Simulation summary

VSb3Se8 (space group R-3m), at 600 K / r2SCAN+rVV10 / median mean free path (MFP) of heat-conducting phonons 28 nm / κ-weighted median phonon speed 2.3 km s⁻¹ / median lifetime of the phonons responsible for heat conduction 11 ps
ordered ZrSe1.5S0.5 (space group Pmn2_1, #31), at T = 600 K / r2SCAN+rVV10 / median mean free path (MFP) of heat-conducting phonons 22 nm / κ-weighted median phonon speed 2.6 km s⁻¹ / median lifetime of the phonons responsible for heat conduction 11 ps